Crystal & Space group & Method & Heat of formation [eV/atom] \\
\hline
C$_{14}$H$_{26}$NiO$_6$ & P$\bar{1}$, no. 2 & r2SCAN+rVV10 & -0.39 \\